Calculated properties

r²SCAN predicts that rock-salt CaTe has a magnetization M of 0.00 Bohr magnetons per atom.